Computed values

compound, space group, theory, largest lasting moment of a d shell in the paramagnet [μB], largest instantaneous moment of a d shell [μB], mass enhancement of the quasiparticles
Ni, Pm-3n, PBEsol+DMFT, 0.382, 1.041, 2.522